DFT-HSE06 predicts that CdC4N2H4Cl2 in C2/m has a computed direct band gap of 4.13 eV and a computed SOC-corrected band gap of 3.85 eV. DFT-HSE06 gives InBO3 in Pnma a computed direct band gap of 4.68 eV and a computed SOC-corrected band gap of 4.55 eV. When InBO3 (calcite type, R-3c) is measured, the band gap is 5.3 eV (powder). DFT-HSE06 gives K7SrAl8O15N in P-1 a computed direct band gap of 3.81 eV and a computed SOC-corrected band gap of 3.81 eV. DFT-HSE06 gives InMoO4 in C2/c a computed direct band gap of 1.95 eV. DFT-HSE06 predicts that columbite NiNb2O6 has a computed direct band gap of 4.46 eV. As measured, it has a band gap of 2.2 eV (columbite-type orthorhombic). DFT-HSE06 predicts that C18H16ClN3O2 in P-1 has a computed direct band gap of 3.93 eV and a computed SOC-corrected band gap of 3.87 eV. DFT-HSE06 gives SrSnTe2 in R-3m a computed direct band gap of 1.66 eV, a computed SOC-corrected band gap of 1.48 eV and a computed direct band gap with SOC of 1.48 eV. DFT-HSE06 gives La2Si3O9 in P6_3/m a computed direct band gap of 6.28 eV and a computed SOC-corrected band gap of 6.09 eV.